Q: What does HSE06 give for rhombohedral KAmSe2 (R-3m, No. 166)?
A: The computed smallest valence-to-conduction band separation at the same k-point is 1.69 eV.

Task: estimate the r2SCANh result for orthorhombic LiZnNbO4 (lithium zinc niobate) (Imma, No. 74).
Answer: computed smallest valence-to-conduction band separation at the same k-point 3.35 eV, computed Eg^SOC 3.17 eV, calculated density 5.00 g/cm^3 and energy relative to competing phases 81 meV/atom

Q: What does r2SCAN+rVV10 give for tetragonal Cs2AgPdCl5 (P4/mmm, No. 123)?
A: The computed smallest valence-to-conduction band separation at the same k-point is 1.28 eV.

Q: What does HSE06 give for MnPtTiO6 (P-31c)?
A: The computed smallest valence-to-conduction band separation at the same k-point is 2.32 eV and the computed Eg^SOC is 2.01 eV.

Q: What does HSE06 give for triclinic RaOs2O6 (P-1, No. 2)?
A: The computed smallest valence-to-conduction band separation at the same k-point is 1.66 eV.

Q: What does HSE06 give for gibbsite (aluminium hydroxide)?
A: The computed smallest valence-to-conduction band separation at the same k-point is 7.26 eV and the computed Eg^SOC is 7.20 eV.

Task: estimate the HSE06 result for tetragonal LiBSe2 (I-42d, No. 122).
Answer: computed smallest valence-to-conduction band separation at the same k-point 2.83 eV and computed Eg^SOC 2.79 eV

Q: What does HSE06 give for orthorhombic Na7H5O (Cmcm, No. 63)?
A: The computed smallest valence-to-conduction band separation at the same k-point is 3.82 eV and the computed Eg^SOC is 3.82 eV.